At the r2SCAN level, the 151Eu Mössbauer spectrum of Eu2Pt4AlSi3 (space group P-4m2) shows an isomer shift against EuF3 (Eu) of -7.5 mm/s, a quadrupole coupling (Eu) of 8.56 mm/s, a field gradient Vzz (Eu) of 6.81 ×10²¹ V/m² and a field gradient's asymmetry (Eu) of 0.24.